{"formula": "β-GaS", "case": "Mn_i defect", "xc": "r2SCAN+rVV10, against HSE06's band edges", "defect donor level below the conduction band edge [eV]": 0.25, "acceptor charge transition level referenced to the VBM [eV]": 2.15, "deepest defect transition level, from the nearer of the VBM and CBM [eV]": 0.46}
{"formula": "BaCaSi", "sg": "P4/nmm", "xc": "r²SCAN", "one-dimensional rms displacement of Ba atoms at 0 K [Å]": 0.048, "one-dimensional rms displacement of Ca atoms at 0 K [Å]": 0.054, "one-dimensional rms displacement of Si atoms at 0 K [Å]": 0.060}
{"formula": "monoclinic Ga2O3", "case": "(C_O + S_O) complex", "xc": "PBE0", "remark": "C_O–S_O(+6) may not be converged; C_O–S_O(+4) may not be converged; the host may rearrange around C_O–S_O(+4); the host may rearrange around C_O–S_O(+6)", "charge-state transition level (6+/4+) referenced to the VBM [eV]": 1.79}
{"formula": "V2RhPd2", "sg": "I4/mmm", "xc": "r²SCAN", "electronic density of states at the Fermi level N(E_F) [per eV per atom]": 0.56}
{"formula": "TiNiCuAl", "sg": "F-43m", "case": "-0.5% biaxial strain in the (001) plane", "xc": "HSE12s", "lowest zone-center optical phonon frequency (negative if imaginary) [cm^-1]": 133.4}
{"formula": "Zr3PdPt2In3", "sg": "P-62m", "xc": "r²SCAN", "Fermi-level density of states g(E_F) in the presence of SOC [per eV per atom]": 0.28}
{"formula": "FeBi2", "sg": "I4/mcm", "case": "(101) surface, 6.5 Å film", "xc": "r²SCAN", "total magnetic moment per atom [μB/atom]": 0.96}
{"formula": "PbPr2Ge2S8", "sg": "Cc", "xc": "r²SCAN", "remark": "4f moments left out", "total magnetic moment per atom [μB/atom]": 0.00}
{"formula": "ScZnAlO4", "sg": "R3m", "xc": "r²SCAN", "cell volume per atom [A^3/atom]": 10.8}
{"formula": "ScTiB4", "sg": "Immm", "xc": "r²SCAN", "worst-axis ρ_0λ [×10⁻¹⁶ Ω m²]": 13.8}
{"formula": "ordered Hg0.5Cd0.5S", "sg": "Pmn21", "xc": "HSE06 + spin-orbit coupling", "intrinsic Seebeck coefficient at 900 K with DOS scattering [uV/K]": -683}
{"formula": "Li3IrO4", "sg": "C2/m", "xc": "HSE", "theoretical band-gap energy [eV]": 2.24}